r²SCAN gives the Hf<sub>Nb</sub> defect in amorphous Nb<sub>28.57</sub>O<sub>71.43</sub> (site-averaged) (remark: the same calculation in HSE06 failed its lab check; a learned potential made the glass) a transition level above valence band (0/-1) of 0.43 eV and a transition level above valence band (-1/-2) of 3.22 eV.
r²SCAN predicts that tetragonal AlRhCaSi<sub>2</sub> in #119 has a volume of 16.9 Å³/atom.
HSE06 predicts that the As<sub>Zn</sub> defect in chalcopyrite ZnSiAs<sub>2</sub> in #122 has a transition level above valence band (+2/+1) of 0.24 eV, a transition level below conduction band (+2/+1) of 1.52 eV, a transition level above valence band (+1/0) of 1.20 eV, a transition level below conduction band (+1/0) of 0.57 eV, a transition level above valence band (0/-1) of 1.31 eV and a transition level below conduction band (0/-1) of 0.46 eV.
In the lab, NbSe2 (P63/mmc) shows a = 3.44, c = 25.24 Å (4H, phase reported at Nb excess x 0.05-0.17). In the lab, NbSe2 (2H, P63/mmc) shows a density of 6.3 g/cm³. r2SCAN+D3(BJ) gives hexagonal NbSe<sub>2</sub> in #194 a lattice constant a of 3.469 Å, a lattice constant c of 24.94 Å, a density of 6.410 g/cm³, a mean distance to the nearest neighbour of 2.596 Å, a shortest distance from Nb to its first shell of neighbours of 2.595 Å and a longest distance from Nb to its first shell of neighbours of 2.597 Å.
HSE06 predicts that trigonal Fe<sub>2</sub>Sr<sub>3</sub>GeO<sub>9</sub> in #164 has a sizes of the largest moments within atomic spheres (Fe) of 3.55 μB.
HSE06 gives monoclinic HAsTeO<sub>5</sub> in #14 a calculated layer band gap of 5.11 eV.
r²SCAN predicts that orthorhombic CuNa<sub>2</sub>P in #63 has a field gradient Vzz (Na) of -0.54 ×10²¹ V/m², a field gradient's asymmetry (Na) of 0.12, a quadrupole coupling size (Na) of 1.35 MHz, a highest NQR line (Na) of 0.677 MHz, a field gradient Vzz (Cu) of -9.79 ×10²¹ V/m² and a field gradient's asymmetry (Cu) of 0.23.
r²SCAN predicts that rhombohedral AlZn<sub>2</sub>Au<sub>4</sub>Mg in #166 has an electrons per atom (filled shells, Au 5d) of 9.7, a band centre from the Fermi level (filled shells, Au 5d) of -5.45 eV, an electrons per atom (filled shells, Zn 3d) of 10, a band centre from the Fermi level (filled shells, Zn 3d) of -8.02 eV, an electrons per atom (filled shells, Al 3p) of 2.9 and a band centre from the Fermi level (filled shells, Al 3p) of -4.61 eV.
r2SCAN+rVV10 gives rhombohedral HfSe<sub>2</sub> in #166 an elastic constant (C11) of 123 GPa, an elastic constant (C12) of 24.8 GPa, an elastic constant (C13) of 8.8 GPa, an elastic constant (C33) of 33.9 GPa, an elastic constant (C44) of 4.6 GPa and an elastic constant (C14) of -1.2 GPa.
r²SCAN predicts that rhombohedral ZrPbO<sub>3</sub> in #167 has a nearest neighbours (Zr–O) of 2.10 Å and a nearest neighbours (Pb–O) of 2.55 Å.
HSE06 gives Ba3Ni2O5 in Immm a largest spin moment on one atom of 0.009 μB.
HSE06+SOC predicts that conduction electrons in rhombohedral AlGeTe in #166 has a Seebeck coefficient at 600 K (doping 1e+18 per cm³) of -488 μV/K, a Seebeck coefficient at 600 K (doping 1e+19 per cm³) of -310 μV/K, a Seebeck coefficient at 600 K (doping 1e+20 per cm³) of -175 μV/K and a Seebeck coefficient at 600 K (doping 1e+21 per cm³) of -71 μV/K.
PBEsol gives orthorhombic In<sub>4</sub>BSb<sub>5</sub> in #44 a volume of 30.6 Å³/atom.
r²SCAN gives monoclinic BiSrF<sub>5</sub> in #15 a calculated least direct gap with spin-orbit coupling of 4.31 eV.
r²SCAN predicts that monoclinic AlCuGe<sub>2</sub>S<sub>6</sub> in #15 has an elastic constant (C11) of 60.6 GPa, an elastic constant (C12) of 23.3 GPa, an elastic constant (C13) of 13.5 GPa, an elastic constant (C22) of 30.5 GPa, an elastic constant (C23) of 21.4 GPa and an elastic constant (C33) of 53.5 GPa.
r2SCAN+U gives orthorhombic MoGaNiO<sub>4</sub> in #74 a shear modulus of 73 GPa and a Young's modulus of 196 GPa.